{"compound": "Mg3As2", "space_group": "Ia-3", "method": "r2SCAN meta-GGA", "bulk modulus [GPa]": 54}
{"compound": "Rh4La3Si4", "space_group": "Immm", "method": "GGA-PBEsol", "calculated band-gap energy [eV]": 0.00}
{"compound": "NaFePtO4", "space_group": "P21/c", "method": "r2SCAN+U", "average volume per atom [A^3/atom]": 10.7}
{"compound": "AlSc7", "space_group": "Fm-3m", "method": "r2SCAN meta-GGA", "real permittivity ε′ at 633 nm": -7.7, "ε″(633 nm)": 12}